DFT results

formula; space group; case; functional; remark; result; measured
MgZn7O8; P3m1; -; r2SCAN meta-GGA; -; E_f -1.79 eV atom⁻¹; -
Sc4Pt5Cu; P4/mmm; -; r2SCAN meta-GGA; -; "unscreened free-carrier plasma energy ħω_p 5.55 eV; minimum unscreened ħω_p over polarizations 3.19 eV; lowest plasmon excitation energy 11.78 eV; plasmonic figure of merit −ε′/ε″ at 633 nm 0.20; solar absorptance of an opaque sample 41 %; visible light transmittance of a 10 nm film 37 %"; -
Sr2Ta2O7; Cmcm; (110) surface, ending in half a plane of O over Ta, 2 O, Ta, 2 O and Sr, from the bulk band edges; r2SCAN meta-GGA; -; surface ionization potential 6.11 eV; -
hexagonal close-packed Zn; -; -; HSE06+D3; -; Debye temperature T_D 369 K; Debye temperature 327 K (low-temperature value)
monoclinic CuNbO₃; P2₁/c, #14; Nb_Cu defect; HSE06 hybrid DFT; -; "trap level E_t − E_v (4+/2+) 1.50 eV; trap depth E_c − E_t (4+/2+) 0.32 eV"; -
rhombohedral Cu₂MnCr₃Se₈; R3̄m, #166; at 600 K; r2SCAN meta-GGA; -; "phonon frequency at which cumulative κ_lat reaches 50% of the total 45 cm⁻¹; phonon frequency at which cumulative κ_lat reaches 90% of the total 105 cm⁻¹"; -
trigonal YCu₃(OH)₆Cl₃; P3̄m1, #164; -; r2SCAN meta-GGA; -; "single-axis rms displacement u_rms (Y, 0 K) 0.041 Å; single-axis rms displacement u_rms (Cu, 0 K) 0.046 Å; single-axis rms displacement u_rms (O, 0 K) 0.058 Å; single-axis rms displacement u_rms (H, 0 K) 0.134 Å; single-axis rms displacement u_rms (Cl, 0 K) 0.066 Å"; -
monoclinic K₂RbSc₃Se₆; Cm, #8; -; r2SCAN meta-GGA; without LO-TO splitting; top zone-centre optical mode 282 cm⁻¹; -
half-Heusler YNiSb(110) deposited on tetragonal GeO₂(110); -; -; r2SCAN+rVV10 with HSE06 band edges; -; "valence band step from GeO₂ to YNiSb 3.55 eV; conduction band step from GeO₂ to YNiSb 0.20 eV"; -
spinel ZnIn₂O₄; -; Zn_In defect, in the growth that favours it most; r2SCAN with HSE06 band edges; -; defect formation energy at mid-gap 1.40 eV; -
Si₃N₄ on top of GaN; -; -; r2SCAN meta-GGA; a learned potential made the glass; "dielectric film density 2.773 g cm⁻³; insulator's high-frequency relative permittivity ε_∞ 3.871"; -
beta-LiAsSe₂; -; -; r2SCAN+rVV10; -; E_f -0.64 eV atom⁻¹; -
monoclinic Cu₂ZnSiSeS₃; Cm, #8; positive charge carriers (holes); r2SCAN + spin-orbit coupling; -; maximum power factor divided by relaxation time at 300 K with a Seebeck coefficient magnitude of at least 100 μV/K 19 ×10¹⁰ W/(m K² s); -
tetragonal MgLaIrGe₂; I4̄m2, #119; -; PET-MAD-S 1.6 (machine-learned potential); -; lowest ω_opt(Γ) (< 0 if imaginary) 74.83 cm⁻¹; -
monoclinic Ba₂P₂Se₆; P2₁/c, #14; V_Se defect, site 4e at 0.33 0.52 0.26, in the growth that favours it most; r2SCAN+rVV10 with HSE06 band edges; -; "formation energy in the +2 charge state with the Fermi level at the valence band maximum 0.13 eV; formation energy in the +1 charge state with the Fermi level at the valence band maximum 0.19 eV; formation energy in the 0 charge state with the Fermi level at the valence band maximum 0.58 eV"; -
orthorhombic Ba₂Mn₂O₅; Cmcm, #63; -; r2SCAN+U; -; E_f -2.52 eV atom⁻¹; -
Cs2MnAlS4; Fddd; -; r2SCAN+rVV10; -; "density-of-states mass of conduction electrons 5.9 m₀; N_c at 300 K 3.6e+20 cm^-3; splitting between the lowest CB and the next like-spin CB 0.00 eV; valence-band hole effective mass 8.1 m₀; m*_DOS,h 8.7 m₀; VB effective density of states at 300 K 6.5e+20 cm^-3"; -
orthorhombic Sr₃SiO; Imma, #74; -; HSE06 + spin-orbit coupling; -; "Seebeck tensor component S_aa at 300 K without doping -20 μV K⁻¹; Seebeck tensor component S_aa at 600 K without doping -39 μV K⁻¹; Seebeck tensor component S_aa at 900 K without doping -23 μV K⁻¹; Seebeck coefficient S_b of the undoped material at 300 K -212 μV K⁻¹; Seebeck coefficient S_b of the undoped material at 600 K 43 μV K⁻¹; Seebeck coefficient S_b of the undoped material at 900 K 58 μV K⁻¹"; -
tetragonal Sc₄CSe₃; I4/mmm, #139; -; r2SCAN meta-GGA; -; "volume-normalized absorption cross section of a small nanosphere in water (400–700 nm) 10 μm²/μm³; volume-normalized absorption cross section of a small nanosphere in water (700–1350 nm) 18 μm²/μm³"; -
cubic Zr₆Co₇Al₁₆; Fm3̄m, #225; Zr 3d core electrons, reference: zirconium, in space group 194; r2SCAN meta-GGA; -; "binding energy E_B (E_F = 0) 178.79 eV; core-electron binding energy shift (ΔCEBE) -0.01 eV; initial-state BE shift -0.08 eV; final-state part of the XPS binding energy shift 0.07 eV"; -
Fe7Cu; Fm-3m; -; EAM (force field); -; bulk elastic modulus 109 GPa; -
hexagonal SrCaPt₈B₂; P6/mmm, #191; -; r2SCAN meta-GGA; -; "mean atoms-in-molecules (AIM) charge on Sr 1.46 e; mean atoms-in-molecules (AIM) charge on Ca 1.47 e; mean atoms-in-molecules (AIM) charge on Pt -0.46 e; mean atoms-in-molecules (AIM) charge on B 0.37 e"; -
monoclinic Y₅Nb₂O₁₂; C2/m, #12; -; r2SCAN and HSE06; -; "vibrational frequency with the highest IR intensity 257 cm⁻¹; IR intensity of the most intense mode 2049 km/mol; total intensity of the IR-active modes 19011 km/mol; frequency of the highest polar LO mode 759 cm⁻¹"; -
PrPt; Cmcm; -; r2SCAN meta-GGA; -; "intensity reflection coefficient at 450 nm 50 %; intensity reflection coefficient at 550 nm 46 %; intensity reflection coefficient at 633 nm 43 %; intensity reflection coefficient at 650 nm 41 %"; -
hexagonal YScH₂Cl₄; P6̄m2, #187; -; r2SCAN+rVV10; -; "energy above the convex hull 23 meV atom⁻¹; energy of cohesion 4.29 eV atom⁻¹; density 3.17 g cm⁻³"; -
Au5In; R32; -; r2SCAN meta-GGA; -; "elastic constant C11 168 GPa; elastic constant C12 136 GPa; elastic constant C13 117 GPa; elastic constant C33 166 GPa; elastic constant C44 17.1 GPa; elastic constant C14 0.4 GPa"; -
hafnon (HfSiO₄); -; F_O-Ti_Hf; HSE06 hybrid DFT; the host may rearrange around F_O(-1); binding energy of the complex ((F_O-Ti_Hf)[3-] formed from F_O[-] + Ti_Hf[2-], energy cost of separating the pair) -0.93 eV; -
tetragonal BaMgAlSn₂; I4̄m2, #119; -; r2SCAN meta-GGA; -; "principal EFG component V_zz at the Ba site 3.98 ×10²¹ V/m²; EFG asymmetry parameter η at the Ba site 0.00; magnitude of C_Q(Ba) 22.7 MHz; highest Ba NQR frequency 11.3 MHz; principal EFG component V_zz at the Mg site -0.36 ×10²¹ V/m²; EFG asymmetry parameter η at the Mg site 0.00"; -
trigonal Mg₄V₂O₉; P3̄c1, #165; -; r2SCAN meta-GGA; -; "elastic constant C11 308 GPa; elastic constant C12 130 GPa; elastic constant C13 84.4 GPa; elastic constant C33 309 GPa; elastic constant C44 50.3 GPa; elastic constant C14 23.9 GPa"; -
orthorhombic Cs₂Au₂TiTe₄; C222, #21; -; r2SCAN+rVV10; -; "√⟨u_a²⟩ of Cs at 298 K 0.153 Å; rms displacement u_rms of Cs along [010] at T = 298 K 0.165 Å; rms thermal displacement of Cs atoms parallel to c at 298 K 0.145 Å; √⟨u_a²⟩ of Au at 298 K 0.143 Å; rms displacement u_rms of Au along [010] at T = 298 K 0.183 Å; rms thermal displacement of Au atoms parallel to c at 298 K 0.142 Å"; -
orthorhombic UO₂Cl₂; Pnma, #62; V_O defect, site 4c at 0.3 0.25 0.94, in equilibrium with the phases into which the crystal would decompose; r2SCAN with HSE06 band edges; further charges may be stable; defect formation energy at mid-gap 1.08 eV; -
orthorhombic CaRuO₄; Pbcn, #60; (1 1 1) slab; r2SCAN meta-GGA; -; surface ionization potential 5.88 eV; -